DFT results

| Formula | Symmetry | Case | Functional | Surface electron affinity (EA) [eV] |
|---|---|---|---|---|
| ordered InP0.25As0.75 (010) | Cm | 8.5-Å-thick slab | DFT-HSE06 | 3.81 |